Computed values

compound, symmetry, theory, result
AgSn3Sr, "Cmcm, #63", r2SCAN, unscreened Drude plasma frequency ħω_p 5.35 eV; minimum Drude plasma frequency over polarization directions 2.28 eV; position of the lowest plasmon resonance 11.57 eV; solar absorptivity of the opaque material 38 %; visible light transmission (VLT) through a 10 nm film 21 %; width of the hyperbolic region 0.72 eV
InPdTe, "F-43m, #216", r2SCAN, unscreened Drude plasma frequency ħω_p 4.67 eV; position of the lowest plasmon resonance 1.06 eV; energy width of the transparent range above the plasmon 0.00 eV; solar absorptivity of the opaque material 52 %; visible light transmission (VLT) through a 10 nm film 17 %; average imaginary part of the interband relative permittivity (800–2500 nm) 2.2
BiCu2Pd9, "P4/mmm, #123", r2SCAN, unscreened Drude plasma frequency ħω_p 3.21 eV; minimum Drude plasma frequency over polarization directions 2.97 eV; −ε1/ε2 at 633 nm 0.53; solar absorptivity of the opaque material 31 %; visible light transmission (VLT) through a 10 nm film 22 %; width of the hyperbolic region 0.00 eV
YRh2Ge2, P4/nmm, r2SCAN, unscreened Drude plasma frequency ħω_p 4.31 eV; minimum Drude plasma frequency over polarization directions 3.14 eV; position of the lowest plasmon resonance 17.75 eV; −ε1/ε2 at 633 nm 0.27; solar absorptivity of the opaque material 41 %; visible light transmission (VLT) through a 10 nm film 35 %
AgCa2Ge4Pt3, "P-4m2, #115", r2SCAN, unscreened Drude plasma frequency ħω_p 4.76 eV; minimum Drude plasma frequency over polarization directions 2.80 eV; position of the lowest plasmon resonance 14.05 eV; −ε1/ε2 at 633 nm 0.84; solar absorptivity of the opaque material 35 %; visible light transmission (VLT) through a 10 nm film 39 %
Sc4IrCu2Al, R-3m, r2SCAN, unscreened Drude plasma frequency ħω_p 3.66 eV; minimum Drude plasma frequency over polarization directions 3.13 eV; position of the lowest plasmon resonance 13.28 eV; solar absorptivity of the opaque material 45 %; visible light transmission (VLT) through a 10 nm film 31 %; width of the hyperbolic region 0.00 eV
Ni3GaAl2, P4/mmm, r2SCAN, unscreened Drude plasma frequency ħω_p 7.00 eV; minimum Drude plasma frequency over polarization directions 6.73 eV; position of the lowest plasmon resonance 18.07 eV; solar absorptivity of the opaque material 38 %; visible light transmission (VLT) through a 10 nm film 41 %; width of the hyperbolic region 0.00 eV
MoZn4Zr5, "P4/mmm, #123", r2SCAN, unscreened Drude plasma frequency ħω_p 3.06 eV; minimum Drude plasma frequency over polarization directions 2.12 eV; position of the lowest plasmon resonance 15.51 eV; solar absorptivity of the opaque material 44 %; visible light transmission (VLT) through a 10 nm film 21 %; width of the hyperbolic region 0.00 eV
Eu3Pd2, "R-3, #148", r2SCAN, unscreened Drude plasma frequency ħω_p 1.91 eV; minimum Drude plasma frequency over polarization directions 1.79 eV; position of the lowest plasmon resonance 10.20 eV; −ε1/ε2 at 633 nm 0.17; solar absorptivity of the opaque material 47 %; visible light transmission (VLT) through a 10 nm film 34 %
GaMg4Pd, "I422, #97", r2SCAN, unscreened Drude plasma frequency ħω_p 5.82 eV; minimum Drude plasma frequency over polarization directions 5.64 eV; position of the lowest plasmon resonance 12.04 eV; −ε1/ε2 at 633 nm 1.1; solar absorptivity of the opaque material 22 %; visible light transmission (VLT) through a 10 nm film 25 %
CaGeNi, "P21/c, #14", r2SCAN, unscreened Drude plasma frequency ħω_p 2.53 eV; minimum Drude plasma frequency over polarization directions 1.96 eV; position of the lowest plasmon resonance 13.67 eV; −ε1/ε2 at 633 nm 0.15; solar absorptivity of the opaque material 46 %; visible light transmission (VLT) through a 10 nm film 32 %
La2Pd2Pt4P, I4/mmm, r2SCAN, unscreened Drude plasma frequency ħω_p 4.05 eV; minimum Drude plasma frequency over polarization directions 2.46 eV; position of the lowest plasmon resonance 11.27 eV; −ε1/ε2 at 633 nm 0.12; solar absorptivity of the opaque material 45 %; visible light transmission (VLT) through a 10 nm film 34 %